Simulation summary

With DFT-PBE, we obtain for lithium auride (#166) a cell volume (hexagonal axes, Z = 3) of 97.41 Å³.

Calculations on indium nitride with MACE-MPA-0 (machine-learned potential) yield a cell volume of 64.68 Å³ and a number of atoms in the cell of 4.

Calculations on CdZnTe2 (#115) with PET-OMat-S (machine-learned potential) yield a cell volume of 131.3 Å³, a number of formula units Z of 1 and a volume per atom of 32.82 Å³.

Calculations on cadmium metastannate (#12) with DFT-PBE yield a cell volume (Z = 4) of 281.8 Å³ and a volume per atom of 14.09 Å³.